Simulation summary

When Ti₁₂ZnIn₃ in P4/mmm, tetragonal is calculated with r2SCAN meta-GGA, the formation energy relative to the convex hull is 14 meV/atom, the E_coh per atom is 4.22 eV/atom, the electronic DOS g(E_F) is 0.62 per eV per atom, the γ_bare is 23.4 mJ/(mol K²) and the mass density is 5.62 g/cc. When La2SnSb in R-3m is calculated with r²SCAN, harmonic, the high-to-low edge ratio of the lowest-lying vibrational band gap at the r2SCAN level (1 if no gap opens) is 1, the r2SCAN ZPE is 18.0 meV/atom and the vibrational contribution to the entropy at 298 K using the r²SCAN functional is 182.8 J/(mol K). When ordered Sc₁.₅Al₀.₅N in P6₃/mmc, hexagonal (element: Al, at: M) is calculated with r²SCAN, harmonic, the high-to-low edge ratio of the lowest-lying vibrational band gap at the r2SCAN level (1 if no gap opens) is 1.06, the r2SCAN ZPE is 60.1 meV/atom, the vibrational contribution to the entropy at 298 K using the r²SCAN functional is 57.3 J/(mol K), the frequency of the lowest phonon branch at M calculated with the r²SCAN functional (negative values denote imaginary frequencies) is 103 cm^-1, the centroid of the Al-projected phonon DOS calculated with r2SCAN is 182 cm^-1 and the r²SCAN average force constant of aluminum is 62 N/m. We ran r²SCAN+rVV10 on Sr₂Pd₃Bi₂ in C2/m, monoclinic and found that its formation energy relative to the convex hull is 95 meV/atom, its E_coh per atom is 3.84 eV/atom, its electronic DOS g(E_F) is 0.44 per eV per atom, its γ_bare is 7.28 mJ/(mol K²), its mass density is 8.85 g/cc and its heat of formation with spin-orbit effects included is -0.624 eV/atom. We ran r2SCAN meta-GGA on Fe₆AlGe in P-6m2, hexagonal and found that its formation energy relative to the convex hull is 49 meV/atom, its E_coh per atom is 4.52 eV/atom, its electronic DOS g(E_F) is 0.51 per eV per atom, its γ_bare is 9.60 mJ/(mol K²) and its mass density is 7.39 g/cc. When La3Tm in Pm-3m is calculated with r²SCAN, quasi-harmonic to first order, at constant pressure, with the electrons' part, if any, the r2SCAN isobaric heat capacity at 300 K is 103.2 J/(mol K). When Cu₅Sn₄ with 6 of 12 Sn atoms replaced by Ga is calculated with r2SCAN meta-GGA, the ΔV/V on formation from the elements is -5.93 %, the heat of formation is -0.0641 eV/atom and the energy above the convex hull of competing phases is 0.0266 eV/atom. We ran r2SCAN meta-GGA on CaMgPtSn in Cmc2₁, orthorhombic and found that its formation energy relative to the convex hull is 0.0 meV/atom, its E_coh per atom is 4.04 eV/atom, its electronic DOS g(E_F) is 0.36 per eV per atom, its γ_bare is 3.36 mJ/(mol K²), its mass density is 7.08 g/cc and its heat of formation with spin-orbit effects included is -0.840 eV/atom.